First-principles data

r²SCAN+D3(BJ) predicts that LaFBr2 (P63/mmc, No. 194) (-0.75% uniaxial strain parallel to [11-20]) has a softest optical mode frequency at q = 0 (negative if unstable) of 17.33 1/cm. r2SCAN predicts that ordered HfSn0.5Si0.5O4 (Cmm2, No. 35) (with the lattice vectors of Hf2SnTiO8) has a softest optical mode frequency at q = 0 (negative if unstable) of 93.25 1/cm. PBEsol predicts that Ba2Ca2SiGeTe8 (Pm) has a softest optical mode frequency at q = 0 (negative if unstable) of -49.12 1/cm. r2SCAN gives Ag2CdGeSe3Te (Cm, No. 8) ((010) in-plane biaxial strain of -0.8%) a softest optical mode frequency at q = 0 (negative if unstable) of 22.57 1/cm. r2SCAN gives PbSi4C5 (R3m, No. 160) a softest optical mode frequency at q = 0 (negative if unstable) of 79.86 1/cm, a mean phonon thermal conductivity κph at a temperature of 300 K of 111.6 W/m-K, an in-plane (⊥ c) lattice thermal conductivity at room temperature of 154.8 W/m-K and an average lattice thermal conductivity of the isotopically pure crystal at room temperature of 119.9 W/m-K. PBEsol predicts that NaBaSF (P4/nmm, No. 129) (+3.6% uniaxial strain parallel to [001]) has a softest optical mode frequency at q = 0 (negative if unstable) of 66.82 1/cm, an orientationally averaged electronic relative permittivity εr,∞ of 3.796, a directionally averaged long-wavelength refractive index of 1.948 and a birefringence n∥ − n⊥ relative to the optic axis of -0.077. PBEsol predicts that Mg2Rh (P-62m, No. 189) has a softest optical mode frequency at q = 0 (negative if unstable) of 53.54 1/cm. LDA gives ordered Cd0.5Hg0.5S0.25Se0.75 (P3m1, No. 156) a softest optical mode frequency at q = 0 (negative if unstable) of 20.44 1/cm. PBEsol gives AgIrS2 (R-3m, No. 166) a softest optical mode frequency at q = 0 (negative if unstable) of 67.50 1/cm. PBEsol predicts that MgZn2S3 (P3m1, No. 156) (under an applied pressure of 1 GPa) has a softest optical mode frequency at q = 0 (negative if unstable) of 56.70 1/cm, a mean phonon thermal conductivity κph at a temperature of 300 K of 17.19 W/m-K, an in-plane (⊥ c) lattice thermal conductivity at room temperature of 19.02 W/m-K, a c-axis κ_lat at room temperature of 13.54 W/m-K and an average lattice thermal conductivity of the isotopically pure crystal at room temperature of 18.00 W/m-K. rev-vdW-DF2 predicts that TiNbAl (P63/mmc) has a softest optical mode frequency at q = 0 (negative if unstable) of 116.6 1/cm. HSE06 gives Sn2SiGe3 (P3m1, No. 156) a softest optical mode frequency at q = 0 (negative if unstable) of 45.63 1/cm.